r²SCAN+rVV10 gives TaBO4 (100) on a tetragonal BaTiO3 (110) substrate a work of separation of 2.10 J/m², a closest atomic contact across the interface of 2.02 Å and an interfacial dipole of 2.31 eV.
r²SCAN+rVV10 gives Pm-3m RuAl(110) on P-3m1 Hf2N2S(01-11) (remark: this method failed a lab check: work of separation) a work of separation of 2.25 J/m².